cubic Ti3Sb | r²SCAN (remark: doubtful: it includes the strain energy of another functional's geometry) | E_f -0.4 eV atom⁻¹
Na2SrSnSe4 (Fmm2) | r²SCAN+rVV10 | E_f -1.3 eV atom⁻¹